DFT results

Task: estimate the DFT-PBEsol result for USn in R-3m, no. 166 (+2.4% uniaxial deformation along [0001], cell otherwise fixed) (remark: doubtful).
Answer: average Fermi velocity 2.347 10⁵ m/s

Task: estimate the DFT-PBEsol result for NiFe in Pm-3m (remark: doubtful).
Answer: average Fermi velocity 2.390 10⁵ m/s

Q: What does AM05 give for HgIrLi2 in I4/mmm (remark: doubtful)?
A: The average Fermi velocity is 6.148 10⁵ m/s.

Q: What does DFT-PBEsol give for Sc2RuNi in P4/mmm, no. 123 (remark: doubtful)?
A: The average Fermi velocity is 3.862 10⁵ m/s.

Task: estimate the DFT-r2SCAN result for CsCl-type YbIn (remark: doubtful).
Answer: average Fermi velocity 2.007 10⁵ m/s

Task: estimate the r2SCAN+SOC result for Ir2ZnGe in P4/mmm (remark: doubtful).
Answer: average Fermi velocity 3.151 10⁵ m/s

Task: estimate the DFT-HSE06 result for WPt in Pmma, no. 51.
Answer: average Fermi velocity 6.375 10⁵ m/s

Q: What does r2SCAN+SOC give for BaAu2 in P6/mmm (remark: doubtful)?
A: The average Fermi velocity is 6.609 10⁵ m/s.

Q: What does SOGGA give for AgMg2Ga in R3m, no. 160?
A: The average Fermi velocity is 8.501 10⁵ m/s.

Q: What does DFT-PBEsol give for Ca3Sn in Pm-3m (remark: doubtful)?
A: The average Fermi velocity is 1.908 10⁵ m/s.

Q: What does DFT-PBEsol give for L12 Pt3Ag in Pm-3m (+0.5% uniaxial strain along [110])?
A: The average Fermi velocity is 4.320 10⁵ m/s, the elastic strain energy is 0.169 meV per atom and the σ_uniaxial (tensile > 0) is 0.877 GPa.